DFT results

With r2SCAN, we obtain for a (112̄1)-oriented hexagonal ErIrSn surface (P6̄2m, #189) (outermost layer IrSn, subsurface Er and, on the other side, outermost layer 2 Ir, subsurface 2 Er) an average surface energy of 1.28 J m-2 and an azimuthally averaged mean surface stress (tensile > 0) of 1.7 N/m. With r2SCAN, we obtain for the (10-11) surface of ZnMoN2 (P63mc) (ending in Mo over N and, on the other side, ending in Mo over Zn) an average surface energy of 2.42 J m-2 and an azimuthally averaged mean surface stress (tensile > 0) of 2.6 N/m. Calculations on a (001)-oriented monoclinic Ge₃Se₄ surface (C2/m, #12) (outermost layer Ge, subsurface Se and, on the other side, outermost layer Se, subsurface Ge) with r2SCAN yield an average surface energy of 0.17 J m-2 and an azimuthally averaged mean surface stress (tensile > 0) of 0.5 N/m. Calculations on the (110) surface of Cu2TeS3 (Cc) (ending in S over Te and CuS and, on the other side, ending in Te over S and Cu) with r2SCAN yield an average surface energy of 0.30 J m-2 and an azimuthally averaged mean surface stress (tensile > 0) of 0.6 N/m. Calculations on a (100)-oriented cubic Ru₃Sn₇ surface (Im3̄m, #229) (outermost layer 2 Sn, subsurface RuSn₄ and, on the other side, outermost layer RuSn₄, subsurface Ru₄Sn₄) with r2SCAN yield an average surface energy of 1.27 J m-2 and an azimuthally averaged mean surface stress (tensile > 0) of -0.7 N/m. Calculations on a (101)-oriented tetragonal Ta₅B₂P surface (I4/mcm, #140) (outermost layer Ta, subsurface P and, on the other side, outermost layer B, subsurface Ta) with r2SCAN yield an average surface energy of 3.35 J m-2 and an azimuthally averaged mean surface stress (tensile > 0) of 3.2 N/m. With r2SCAN, we obtain for a (103)-oriented tetragonal Fe₂Al₃ surface (I4/mmm, #139) (outermost layer Al, subsurface Fe and, on the other side, outermost layer Fe, subsurface Al) an average surface energy of 2.04 J m-2 and an azimuthally averaged mean surface stress (tensile > 0) of 0.8 N/m. With r2SCAN, we obtain for a (110)-oriented monoclinic Mg₂Si₂As₃P surface (C2, #5) (outermost layer half a layer of As, subsurface Mg) an average surface energy of 0.92 J m-2 and an azimuthally averaged mean surface stress (tensile > 0) of 2.4 N/m.